compound, symmetry, system, theory, calculated electronic band gap [eV]
Hf3Se4Te2, C2/m, at 2 GPa, HSEsol, 0.21